Simulation summary

V2C contact on H-terminated diamond(001) | r²SCAN | interfacial energy: 2.66 J m-2
Fe2Co3Pt (P-3m1) | WC (remark: doubtful: it includes the strain energy of another functional's geometry) | E_form: -0.02 eV/atom